Calculated properties

When GeSbTe3 (space group R3m) is calculated with the bands' velocities (r2SCAN, with PBEsol's spin-orbit correction), the plasma energy in r2SCAN, with any correction for spin-orbit coupling is 3.49 eV.

When Zr2Pd3Hg (space group P4mm) is calculated with the bands' velocities (r2SCAN, with PBEsol's spin-orbit correction), the plasma energy in r2SCAN, with any correction for spin-orbit coupling is 3.56 eV.